Computed values

* Au4SnGe2 (C2/m): DFT (r2SCAN) closest Au–Ge contact distance 2.45 Å, closest Au–Sn contact distance 2.80 Å